Simulation summary

| crystal | symmetry | theory | result |
|---|---|---|---|
| Ni2MnAl | #139 | r2SCAN + spin-orbit coupling | orbital moments (spins along c, Ni) 0.036 μB; orbital moments (spins along a, Ni) 0.027 μB |
| V3MoRu2 | #123 | r2SCAN + spin-orbit coupling | orbital moments (spins along c, Ru) 0.007 μB |
| YFeNiP2 | I-4m2 | r2SCAN + spin-orbit coupling | orbital moments (spins along c, Ni) 0.011 μB; orbital moments (spins along a, Ni) 0.003 μB |
| Sc4CoRhCu2 | R-3m | r2SCAN + spin-orbit coupling | orbital moments (spins along c, Co) 0.047 μB; orbital moments (spins along c, Rh) 0.005 μB; orbital moments (spins along a, Co) 0.048 μB; orbital moments (spins along a, Rh) 0.004 μB |